DFT results

crystal; space group; method; result
La7B; P2_1/c; r²SCAN; "D_calc 6.05 g/cm3; cohesive energy per atom 4.28 eV per atom"
ordered In0.25Ga0.75Sb0.5As0.5; C2; r²SCAN+rVV10; "D_calc 5.58 g/cm3; signed distance to the hull of all other phases (positive above) 34 meV per atom; cohesive energy per atom 3.22 eV per atom"